Q: What does r2SCAN give for Tb2Ni12P7 (P-6)?
A: The E$_{hull}$ is 0.0 meV/atom, the DOS at the Fermi level is 0.47 per eV per atom, the unrenormalized Sommerfeld coefficient γ$_0$ is 23.1 mJ/(mol K²) and the volumetric mass density is 8.02 g/cm³.

Task: estimate the r2SCAN result for IrThBC (P4/nmm).
Answer: E$_{hull}$ 0.0 meV/atom, atomisation energy per atom 7.46 eV/atom, DOS at the Fermi level 0.23 per eV per atom, unrenormalized Sommerfeld coefficient γ$_0$ 2.12 mJ/(mol K²), volumetric mass density 12.88 g/cm³ and formation energy with SOC -0.736 eV/atom

Task: estimate the r2SCAN result for Ag$_3$Mg$_2$ (C2/m).
Answer: E$_{hull}$ 22 meV/atom, atomisation energy per atom 2.56 eV/atom, DOS at the Fermi level 0.26 per eV per atom, unrenormalized Sommerfeld coefficient γ$_0$ 3.10 mJ/(mol K²) and volumetric mass density 6.94 g/cm³

Task: estimate the r2SCAN result for Ti8Al4C3O (P-3m1).
Answer: E$_{hull}$ 30 meV/atom, atomisation energy per atom 5.83 eV/atom, DOS at the Fermi level 0.35 per eV per atom, unrenormalized Sommerfeld coefficient γ$_0$ 13.1 mJ/(mol K²) and volumetric mass density 4.14 g/cm³

Task: estimate the PBEsol+DMFT result for Ni$_2$MgSrSi$_2$ (P-3m1).
Answer: coefficient of the T-linear term in the electronic heat capacity 6.684 mJ/(mol K²)

Q: What does r2SCAN give for Al$_7$Zn$_2$Mo$_2$ (C2/m)?
A: The E$_{hull}$ is 79 meV/atom, the atomisation energy per atom is 3.76 eV/atom, the DOS at the Fermi level is 0.37 per eV per atom, the unrenormalized Sommerfeld coefficient γ$_0$ is 9.5 mJ/(mol K²) and the volumetric mass density is 4.93 g/cm³.

Task: estimate the r2SCAN+rVV10 result for PtNiS$_4$ (P2/m).
Answer: heat capacity at constant volume (50 K) 19.8 J/(mol K), heat capacity at constant volume (100 K) 58.8 J/(mol K), heat capacity at constant volume (200 K) 111.6 J/(mol K), heat capacity at constant volume (298 K) 130.2 J/(mol K), heat capacity at constant volume (600 K) 144.6 J/(mol K) and heat capacity at constant volume (1000 K) 147.6 J/(mol K)

Q: What does r2SCAN+rVV10 give for CuCeNaCl$_6$ (C2/c)?
A: The E$_{hull}$ is 70 meV/atom, the atomisation energy per atom is 3.84 eV/atom, the DOS at the Fermi level is 1.02 per eV per atom, the unrenormalized Sommerfeld coefficient γ$_0$ is 21.60 mJ/(mol K²) and the volumetric mass density is 3.20 g/cm³.